r2SCAN+rVV10 run on As2 Ca3 Se2 Sn2 (P-3m1, No. 164) finished: net magnetic moment = 0.00 μB/formula unit
r²SCAN run on brownmillerite-type Sr2MnAlO5 (remark: other calculations of this phase find no net moment) finished: net magnetic moment = 4.00 μB per formula unit
GGA-PBE run on V2CrB2 (vanadium chromium boride) (P4/mbm, No. 127) finished: net moment = 0.00 μB/formula unit
r²SCAN run on C3 Nb3 Sb1 (P2_1/m, No. 11) finished: total spin moment = 0.00 μB per formula unit
GGA-PBEsol run on S3 Se1 Sn1 V1 (P3m1, No. 156) (remark: another spin order may be lower) finished: net moment per formula unit = 1.07 μB
r²SCAN run on A15 Ta3Sn finished: total magnetization per formula unit = 0.00 μ_B
r²SCAN run on BaTaMoP2 (barium tantalum molybdenum phosphide) (I-4m2, No. 119) finished: total moment μ_tot = 0.00 μB per formula unit
HSE run on Rb2CuAlP2 (rubidium copper aluminum phosphide) (P4_2/m, No. 84) finished: magnetic moment = 0.00 μB per formula unit
GGA-PBE run on V2CrSi3B3 (Cmcm) finished: net magnetic moment = 0.00 μB per formula unit
GGA-PBEsol run on Zr3TaN4 (zirconium tantalum nitride) (P4/mmm, No. 123) finished: total magnetic moment = 0.00 μB/formula unit
r²SCAN run on cementite (Fe3C) (Pnma) finished: total spin moment per formula unit = 7.07 μB
GGA-PBE run on Ge1 Ta8 Te2 (I4/mmm, No. 139) finished: magnetic moment = 0.00 μB per formula unit
r2SCAN+rVV10 run on Ag2PbTe3 (silver lead telluride) (Immm, No. 71) finished: net moment per formula unit = 0.00 μB
HSE run on Mo1 Se4 Te2 V2 (P-6m2, No. 187) (remark: another spin order may be lower) finished: total moment μ_tot = 2.13 μB per formula unit
r²SCAN run on Nb4Ru5Zn intermetallic (P4/mmm, No. 123) finished: net moment = 0.88 μB/formula unit
PBEsol+U run on CsRb3Ni2O4 (Amm2) (remark: another spin order may be lower) finished: magnetic moment = 4.0 μB per formula unit
r²SCAN run on MgCdCrO4 (magnesium cadmium chromium oxide) (Imma, No. 74) (remark: another spin order may be lower) finished: net moment = 2.00 μB/formula unit
GGA-PBE run on I1 Ni1 O6 Rb1 (P312, No. 149) finished: net magnetic moment = 0.00 μB per formula unit
r2SCAN+rVV10 run on Mo4SiSe8 (F-43m) finished: magnetic moment = 0.00 μB per formula unit
r2SCAN+rVV10 run on Hf3P4 (Pnma) finished: total magnetization per formula unit = 0.00 μ_B
r²SCAN run on Li2 N2 Si1 (P2_12_12_1, No. 19) finished: total magnetization per formula unit = 0.00 μ_B
HSE06+D3 run on chalcopyrite magnesium germanium diarsenide finished: total moment μ_tot = 0.00 μB per formula unit
BEEF-vdW run on Fe3Sn2Pb intermetallic (P-6m2, No. 187) (remark: another spin order may be lower) finished: magnetic moment = 6.83 μB/formula unit
r²SCAN run on DyRu2P2 (dysprosium ruthenium phosphide) (I4/mmm, No. 139) (remark: 4f moments left out) finished: total moment μ_tot = 0.00 μB per formula unit
r2SCAN+rVV10 run on Ni2 Sb1 Te2 (P6_3/mmc, No. 194) finished: total magnetic moment = 0.00 μB/formula unit
PBE+D3(BJ) run on Pt1 S2 Se2 V1 (C2/m, No. 12) (remark: another spin order may be lower) finished: total spin moment = 1.14 μB/formula unit
r²SCAN run on As1 Be1 Cs1 O4 (F-43m, No. 216) finished: total spin moment per formula unit = 0.00 μB
r2SCAN+rVV10 run on Tb4Se3 (terbium selenide) (R-3m, No. 166) (remark: 4f moments left out) finished: total magnetic moment = 0.00 μB per formula unit
r²SCAN run on Fe7Ni3 intermetallic (C2/m, No. 12) finished: total spin moment = 20.97 μB/formula unit
r²SCAN run on MgTa2O4 (magnesium tantalum oxide) (Pbcn, No. 60) finished: magnetic moment per formula unit = 0.00 μB
r²SCAN run on CaCoN (calcium cobalt nitride) (P4_2/mmc, No. 131) finished: magnetic moment = 0.00 μB/formula unit
HSE run on Fe3Se4 (Fd-3m) (remark: not the ground state) finished: net magnetic moment = 12.00 μB/formula unit